According to DFT (PBE), PdNiSeTe (P3m1) has a conventional cell volume of 75.64 Å³ and a number of formula units Z of 1.

According to r2SCAN+rVV10, orthorhombic K₃Ni₂O₄ (Cmcm) has a unit cell volume (36 atoms) of 560.2 Å³.

According to r2SCAN+D3(BJ), monoclinic PtTa₂Se₆ (C2/m) has a volume of the conventional unit cell (18 atoms) of 398.6 Å³.

At the r2SCAN+rVV10 level, HgIF (P21/m) shows a unit-cell volume of 153.2 Å³, a number of formula units Z of 2 and a volume per atom of 25.53 Å³.

According to DFT (r2SCAN), orthorhombic TiNbC (Cmmm) has a volume of the unit cell of 163.9 Å³ and a number of formula units Z of 4.

At the r2SCAN+rVV10 level, tetragonal KRh₄In₅ (P4/nmm) shows a volume of the unit cell (Z = 2) of 452.4 Å³.

At the DFT (PBE) level, orthorhombic Sr₅Rh₁₀Co₄Si₁₀ (Fmmm) shows a volume of the unit cell of 1934 Å³ and a number of atoms in the cell of 116.

At the hybrid DFT (HSE06) level, rhombohedral Na₃MnH₆ (R3̄) shows a volume of the unit cell (hexagonal axes) of 322.5 Å³, a number of formula units Z of 3 and a volume per atom of 10.75 Å³.